{"formula": "CaSb2S4", "sg": "C2", "xc": "r²SCAN and r²SCAN+rVV10", "highest LO frequency of the IR-active modes [1/cm]": 361}
{"formula": "RhLaSr2O6", "sg": "P2_1/c", "xc": "PBEsol+U", "highest LO frequency of the IR-active modes [1/cm]": 614}